{"compound": "CaPdPb", "space_group": "P-62m", "method": "PBEsol with spin–orbit coupling", "Tc (μ* = 0.10) [K]": 0.00, "Tc (μ* = 0.16) [K]": 0.00}
{"compound": "Ta8Rh", "space_group": "I4/mmm", "method": "r²SCAN", "Tc (μ* = 0.10) [K]": 2.2, "Tc (μ* = 0.16) [K]": 0.73}
{"compound": "SrMg2Cu2Ge2", "space_group": "R-3m", "method": "r²SCAN", "Tc (μ* = 0.10) [K]": 0.00, "Tc (μ* = 0.16) [K]": 0.00}
{"compound": "ScCoB4", "space_group": "Pbam", "method": "GGA-PBEsol", "Tc (μ* = 0.10) [K]": 0.87, "Tc (μ* = 0.16) [K]": 0.00}
{"compound": "PdAg2", "space_group": "C2/m", "method": "r²SCAN", "Tc (μ* = 0.10) [K]": 0.00, "Tc (μ* = 0.16) [K]": 0.00}
{"compound": "LaPdGe2", "space_group": "Cmcm", "method": "r²SCAN", "Tc (μ* = 0.10) [K]": 1.4, "Tc (μ* = 0.16) [K]": 0.39}
{"compound": "La3MgNi8", "space_group": "R3m", "method": "r²SCAN", "Tc (μ* = 0.10) [K]": 0.00, "Tc (μ* = 0.16) [K]": 0.00}
{"compound": "LaNi2In2", "space_group": "C2/m", "method": "r²SCAN", "Tc (μ* = 0.10) [K]": 0.21, "Tc (μ* = 0.16) [K]": 0.00}
{"compound": "diiridium phosphide", "space_group": "Fm-3m", "method": "PBEsol with spin–orbit coupling", "Tc (μ* = 0.10) [K]": 0.00, "Tc (μ* = 0.16) [K]": 0.00}
{"compound": "Li2PtIn", "space_group": "F-43m", "method": "PBEsol with spin–orbit coupling", "Tc (μ* = 0.10) [K]": 0.33, "Tc (μ* = 0.16) [K]": 0.00}
{"compound": "La4RuRh2", "space_group": "C2/m", "method": "r²SCAN", "Tc (μ* = 0.10) [K]": 0.39, "Tc (μ* = 0.16) [K]": 0.00}
{"compound": "TaMo3", "space_group": "Immm", "method": "PBEsol with spin–orbit coupling", "Tc (μ* = 0.10) [K]": 0.00, "Tc (μ* = 0.16) [K]": 0.00}